Computed values

At the HSE06 level, trigonal PbLa2At2 (space group P-3m1) shows a computed minimum vertical gap between the valence and conduction bands of 0.70 eV and a computed Eg (with SOC) of 0.00 eV.

According to r²SCAN, orthorhombic SnAgYS3 (space group Pnma) has a computed minimum vertical gap between the valence and conduction bands of 1.62 eV and a computed Eg (with SOC) of 1.57 eV.

At the HSE06 level, rhombohedral NdPrN2 (space group R-3m) (remark: 4f levels left out) shows a computed minimum vertical gap between the valence and conduction bands of 0.67 eV.

According to GW (G0W0 from r2SCAN), monoclinic Pd2P2O7 (space group C2/c) has a computed minimum vertical gap between the valence and conduction bands of 3.03 eV, a quasiparticle renormalization factor Z at the VBM of 0.68, a quasi-particle pole strength at the conduction band bottom of 0.71, a computed Eg (with SOC) of 2.93 eV and a computed lowest direct energy gap with spin–orbit effects of 2.99 eV.

According to HSE06, C18H26CuN4O8S2 (space group P-1) has a computed minimum vertical gap between the valence and conduction bands of 3.32 eV.

According to HSE06, Ba3InB9O18 (space group P63/m) has a computed minimum vertical gap between the valence and conduction bands of 7.16 eV and a computed Eg (with SOC) of 6.78 eV.

At the HSE06 level, cubic TiZnF6 (space group Fm-3m) shows a computed minimum vertical gap between the valence and conduction bands of 6.68 eV and a computed Eg (with SOC) of 6.66 eV.

At the HSE06 level, tetragonal AlHg2AgS4 (space group I-42m) shows a computed minimum vertical gap between the valence and conduction bands of 1.57 eV.

According to HSE06, monoclinic Ba2SiTe5 (space group Cm) has a computed minimum vertical gap between the valence and conduction bands of 0.93 eV, a computed Eg (with SOC) of 0.74 eV and a computed lowest direct energy gap with spin–orbit effects of 0.92 eV.

At the LC-ωPBE level, layered CoLiO2 (space group R-3m) (on the r2SCAN+U structure) shows a computed minimum vertical gap between the valence and conduction bands of 9.70 eV.

At the B3LYP level, NaFeO2 (space group Pna21) shows a computed minimum vertical gap between the valence and conduction bands of 4.56 eV.

At the r2SCAN+rVV10 level, monoclinic TlH2Br3 (space group C2/c) shows a computed minimum vertical gap between the valence and conduction bands of 4.26 eV and a computed Eg (with SOC) of 3.68 eV.